Compound	Space group	Functional	Result
MoRh3Al2	P4/mmm	r²SCAN	min. optical phonon freq. at Γ (imag. as negative) 117.8 cm-1
tetragonal YSrSi	No. 129	AM05	formation energy per atom -0.42 eV atom⁻¹
rhombohedral Mn3C2	No. 167	PET-OMat-S (machine-learned potential)	cell volume per atom 9.3 Å³ per atom
Ca2NiCoO6	I4/m	r2SCAN+U	absorptive part of the interband relative permittivity at 3 eV 4.3; absorptive part of the interband relative permittivity at 5 eV 1.5